Simulation summary

Q: What does r²SCAN+U give for Co2LaO12Sr3Ta2 (P1, #1)?
A: The total spin moment per formula unit is 0.00 μB.

Task: estimate the r²SCAN+rVV10 result for BaK2Te2 (Pnma, #62).
Answer: total spin moment per formula unit 0.00 μB